Calculated properties

TiNb₅N₆ in P6̄2m
functional: r2SCAN+D3(BJ)
density of states within about 0.4 eV of the Fermi level: 0.285 states/eV per atom

Rb₂Li₂HfTe₄ in C222
functional: HSE06
theoretical band gap: 2.43 eV

Na(110)/rock salt-structured LiF(001) stack
functional: r2SCAN+rVV10
remark: this method failed a lab check: a work of adhesion's change between two substrates
work of separation: 0.11 J/m²
work of adhesion (at most twice the metal's surface energy): 0.11 J/m²
contact angle: 124 degrees

VSn₂ in I4/mcm
functional: r²SCAN
mean Bader charge (V): 0.63 e
mean Bader charge (Sn): -0.32 e

Fm3̄m Al(110) deposited on P3₁21 BaZnO₂(011̄2)
functional: r2SCAN+rVV10 with HSE06 band edges
remark: this method failed a lab check: a barrier's change between two metals on one substrate
electron barrier: 1.71 eV
hole barrier: 2.27 eV

Sc2CuAl3 in R-3m
functional: r²SCAN
density: 3.81 g/cm³
energy above competing phases: -7 meV/atom
cohesive energy: 4.31 eV/atom
states at Fermi level: 0.66 per eV per atom

α-quartz SiO2 in P3221, B on Si's site next to interstitial Cu
functional: r²SCAN
transition level above valence band (+1/0): 1.88 eV

Pd₁₃Tl₉ in P3̄m1, neutral palladium interstitial, 44 atoms per supercell
functional: r²SCAN
density of states within about 0.4 eV of the Fermi level: 0.351 states/eV per atom

Fe₂AlO₄ in P4₁22
functional: r2SCAN+U
effective density of valence states at 300 K: 1.8e+20 per cm³
distance to the next valence band of its spin: 0.00 eV
distance to the valence top of the other spin: 1.36 eV

Ti2FeCo in P4/mmm
functional: r²SCAN
reflectance (450 nm): 51 %
reflectance (550 nm): 51 %
reflectance (633 nm): 54 %
reflectance (650 nm): 54 %

Ac2BiHO in I-4m2
functional: r²SCAN
states at the Fermi level: 0.035 per eV per atom

Nb₆RhAl in Pm3̄
functional: r²SCAN
formation energy: -0.29 eV per atom